First-principles data

With r2SCAN+D3(BJ), we obtain for ordered SbGaSe₁.₅Te₁.₅ (No. 10) a mean distance from the Sb site to its 6 nearest neighbours of 2.903 Å.
With r2SCAN meta-GGA, we obtain for LuSbS₄ (No. 15) a mean distance from the Sb site to its 6 nearest neighbours of 2.732 Å.